Simulation summary

crystal; space group; theory; result
UHBr2; P63/mmc, hexagonal; r2SCAN+rVV10; Br 4p-band center vs. VBM (occupied states) -4.60 eV
CsBaAcBr6; P-31c, trigonal; r2SCAN+rVV10; "Ac 5f-band center vs. VBM (occupied states) -0.48 eV; Br 4p orbital occupancy per atom 5.6; Br 4p-band center vs. VBM (occupied states) -0.70 eV"
Rb2Pt3ZrS6; Fmmm, orthorhombic; DFT-r2SCAN; S 3p-band center vs. VBM (occupied states) -3.30 eV